Calculated properties

Q: What does r2SCAN with HSE06 band edges give for Ta vacancy in Ba2YTaO6 [Fm-3m] (remark: The perfect crystal gains by a distortion that a defect or a carrier set off in another calculation, so it is probably unstable at 0 K, and these numbers are for the undistorted form)?
A: The ZPL (e⁻ capture at q = -1) is 2.70 eV, the dFC (electron capture, initial charge state -1) is 2.89 eV, the mean phonon energy of the q → q − 1 electron-capture transition with q = -1 is 36 meV, the lower bound to the Huang-Rhys S factor for electron capture at a centre in charge state -1 is 80.2 and the classical energy barrier to non-radiative electron capture by the defect in charge state -1 is 0.00 eV.

Task: estimate the r2SCAN with HSE06 band edges result for oxygen on the arsenic site in tetragonal MgAs₂ [I4₁22].
Answer: ZPL (e⁻ capture at q = 0) 0.77 eV, dFC (electron capture, initial charge state 0) 0.27 eV, mean phonon energy of the q → q − 1 electron-capture transition with q = 0 24 meV, lower bound to the Huang-Rhys S factor for electron capture at a centre in charge state 0 11.2, classical energy barrier to non-radiative electron capture by the defect in charge state 0 0.22 eV and PL peak position for radiative electron capture by the 0 charge state 0.50 eV

Q: What does r2SCAN with HSE06 band edges give for beryllium on the boron site in rhombohedral Sr₆CaZrB₆O₁₈ [R3̄]?
A: The ZPL (e⁻ capture at q = 0) is 4.66 eV, the dFC (electron capture, initial charge state 0) is 1.50 eV, the mean phonon energy of the q → q − 1 electron-capture transition with q = 0 is 66 meV, the lower bound to the Huang-Rhys S factor for electron capture at a centre in charge state 0 is 22.6, the classical energy barrier to non-radiative electron capture by the defect in charge state 0 is 1.68 eV and the PL peak position for radiative electron capture by the 0 charge state is 3.17 eV.

Q: What does r2SCAN with HSE06 band edges give for a magnesium-site vacancy in CaFe2O4-type Al₂MgO₄ (remark: further charges may be stable)?
A: The ZPL (e⁻ capture at q = -1) is 5.34 eV, the dFC (electron capture, initial charge state -1) is 1.60 eV, the mean phonon energy of the q → q − 1 electron-capture transition with q = -1 is 74 meV, the lower bound to the Huang-Rhys S factor for electron capture at a centre in charge state -1 is 21.7, the classical energy barrier to non-radiative electron capture by the defect in charge state -1 is 2.18 eV and the PL peak position for radiative electron capture by the -1 charge state is 3.74 eV.

Task: estimate the r2SCAN with HSE06 band edges result for titanium on the strontium site in tetragonal TiSrO₃ [P4mm] (remark: further charges may be stable; By its imaginary polar vibration the perfect crystal would distort at 0 K, and these numbers are for the undistorted form).
Answer: zero-phonon energy for hole capture at a centre of charge +1 2.60 eV, relaxation energy for hole capture in charge state +1 0.76 eV, PL peak position for radiative hole capture by the +1 charge state 1.84 eV and PL band width W(300 K) for hole capture by the +1 state 0.57 eV

Task: estimate the r2SCAN with HSE06 band edges result for iron on the scandium site in orthorhombic Sc₂CaO₄ [Cmcm].
Answer: zero-phonon energy for hole capture at a centre of charge -1 2.99 eV, relaxation energy for hole capture in charge state -1 0.99 eV, avg. phonon energy (h⁺ capture at q = -1) 62 meV, lower bound on the Huang–Rhys factor S for hole capture in charge state -1 16.0, classical NMP hole-capture barrier (initial charge state -1) 1.01 eV and PL peak position for radiative hole capture by the -1 charge state 2.00 eV

Task: estimate the r2SCAN with HSE06 band edges result for an oxygen-site vacancy in orthorhombic BaSi₂O₅ (crystallographic site 8d, x/a = 0.09, y/b = 0.04, z/c = 0.76) (remark: further charges may be stable).
Answer: ZPL (e⁻ capture at q = +1) 3.65 eV, dFC (electron capture, initial charge state +1) 1.58 eV, mean phonon energy of the q → q − 1 electron-capture transition with q = +1 74 meV, lower bound to the Huang-Rhys S factor for electron capture at a centre in charge state +1 21.3, classical energy barrier to non-radiative electron capture by the defect in charge state +1 0.68 eV and PL peak position for radiative electron capture by the +1 charge state 2.07 eV

Q: What does r2SCAN+rVV10 with HSE06 band edges give for interstitial H in Sn(IO3)4 [P-1] (remark: further charges may be stable)?
A: The zero-phonon energy for hole capture at a centre of charge -1 is 2.74 eV, the relaxation energy for hole capture in charge state -1 is 1.25 eV, the avg. phonon energy (h⁺ capture at q = -1) is 49 meV, the classical NMP hole-capture barrier (initial charge state -1) is 0.44 eV, the PL peak position for radiative hole capture by the -1 charge state is 1.49 eV and the PL band width W(300 K) for hole capture by the -1 state is 0.68 eV.

Task: estimate the r2SCAN with HSE06 band edges result for Zn on As's site in CaZn2As2 [P-3m1].
Answer: ZPL (e⁻ capture at q = 0) 0.72 eV, dFC (electron capture, initial charge state 0) 0.23 eV, mean phonon energy of the q → q − 1 electron-capture transition with q = 0 21 meV, lower bound to the Huang-Rhys S factor for electron capture at a centre in charge state 0 11.0, classical energy barrier to non-radiative electron capture by the defect in charge state 0 0.27 eV and PL peak position for radiative electron capture by the 0 charge state 0.50 eV

Q: What does HSE06 give for an oxygen-site vacancy in orthorhombic In₂SrO₄ [Pnma] (4c lattice site at (0.48, 0.25, 0.28) in reduced coordinates) (remark: further charges may be stable)?
A: The zero-phonon energy for hole capture at a centre of charge +1 is 2.62 eV, the relaxation energy for hole capture in charge state +1 is 0.91 eV, the avg. phonon energy (h⁺ capture at q = +1) is 45 meV, the lower bound on the Huang–Rhys factor S for hole capture in charge state +1 is 20.3, the classical NMP hole-capture barrier (initial charge state +1) is 0.80 eV and the PL peak position for radiative hole capture by the +1 charge state is 1.71 eV.

Q: What does r2SCAN with HSE06 band edges give for chlorine on the oxygen site in monoclinic BaPdS₂O₈ [C2/m] (4i site at (0.36, 0, 0.03))?
A: The zero-phonon energy for hole capture at a centre of charge 0 is 2.01 eV and the classical NMP hole-capture barrier (initial charge state 0) is 0.07 eV.

Q: What does r2SCAN+rVV10 with HSE06 band edges give for Ag on Mg's site in AgMg2GaTe4 [I-42m]?
A: The ZPL (e⁻ capture at q = 0) is 1.61 eV, the dFC (electron capture, initial charge state 0) is 0.09 eV, the PL peak position for radiative electron capture by the 0 charge state is 1.52 eV and the emission linewidth at 300 K for electron capture by the 0 charge state is 0.16 eV.

Task: estimate the r2SCAN with HSE06 band edges result for S vacancy in Cu2Al2Se3S [C2].
Answer: zero-phonon energy for hole capture at a centre of charge -1 1.84 eV, relaxation energy for hole capture in charge state -1 0.23 eV, avg. phonon energy (h⁺ capture at q = -1) 24 meV, lower bound on the Huang–Rhys factor S for hole capture in charge state -1 9.5, classical NMP hole-capture barrier (initial charge state -1) 2.81 eV and PL peak position for radiative hole capture by the -1 charge state 1.61 eV

Q: What does r2SCAN with HSE06 band edges give for a barium-site vacancy in tetragonal MgBaO₂ [P4/nmm] (remark: further charges may be stable)?
A: The ZPL (e⁻ capture at q = -1) is 3.06 eV.

Q: What does r2SCAN with HSE06 band edges give for Zr on La's site in La3CuGeS7 [P63] (remark: further charges may be stable)?
A: The zero-phonon energy for hole capture at a centre of charge 0 is 1.99 eV, the relaxation energy for hole capture in charge state 0 is 0.35 eV, the avg. phonon energy (h⁺ capture at q = 0) is 25 meV, the lower bound on the Huang–Rhys factor S for hole capture in charge state 0 is 13.7, the classical NMP hole-capture barrier (initial charge state 0) is 1.95 eV and the PL peak position for radiative hole capture by the 0 charge state is 1.65 eV.

Task: estimate the r2SCAN+rVV10 with HSE06 band edges result for germanium on the arsenic site in monoclinic As₂Se₃ [C2/m] (4i site at (0.3, 0, 0.86)).
Answer: ZPL (e⁻ capture at q = 0) 0.57 eV, dFC (electron capture, initial charge state 0) 0.20 eV, mean phonon energy of the q → q − 1 electron-capture transition with q = 0 20 meV, lower bound to the Huang-Rhys S factor for electron capture at a centre in charge state 0 9.8, classical energy barrier to non-radiative electron capture by the defect in charge state 0 0.18 eV and PL peak position for radiative electron capture by the 0 charge state 0.37 eV